Computed values

At the PBE+D3 level, zinc-blende HgSe in F-43m shows a unit cell volume of 237.0 Å³ and a number of atoms in the cell of 8.
At the r²SCAN level, monoclinic nickel manganese iron oxide Ni<sub>3</sub>MnFe<sub>2</sub>O<sub>8</sub> in Cm shows a unit cell volume of 282.8 Å³ and a number of formula units Z of 2.
At the GGA-PBEsol level, cubic Si (elemental silicon) in Ia-3 shows a unit cell volume (16 atoms) of 288.2 Å³ and a volume per atom of 18.01 Å³.
According to PET-OMat-S+D3(BJ) (machine-learned potential), hexagonal CaI<sub>2</sub> (calcium diiodide) in P6<sub>3</sub>mc has a unit cell volume of 237.0 Å³ and a number of atoms in the cell of 6.